Simulation summary

r2SCAN run on Os4AlSi3 (space group R3) finished: net spin moment = 0.0 Bohr magnetons per atom
PET-OMat-S (machine-learned potential) run on half-Heusler BiErPd finished: atomic volume = 25 Å³ per atom
r2SCAN+U+rVV10 run on CoMnO4 (space group Pmc21), at 600 K finished: median group velocity vg of the heat carriers in the direction of maximum thermal conductivity = 4.5 km/s, median τ of heat-carrying phonons along the κ_max direction = 5.3 ps
r2SCAN+SOC run on BaSnZn (space group P63/mmc) (remark: The undoped crystal's own electrons and holes change the coefficient by 10 μV/K or more up to 10²⁰ per cm³ at 300 K, up to 10²⁰ at 600 K and up to 10²¹ at 900 K, and the second set's often at heavier doping and lower temperature too. Those values, of which some even have their sign reversed, hang on the overlap, and on giving electrons and holes the same relaxation time. r2SCAN can close a real gap) finished: intrinsic thermopower at 300 K with a scattering rate proportional to the density of states = 16 μV K⁻¹, intrinsic thermopower at 600 K with a scattering rate proportional to the density of states = 32 μV K⁻¹, intrinsic thermopower at 900 K with a scattering rate proportional to the density of states = 36 μV K⁻¹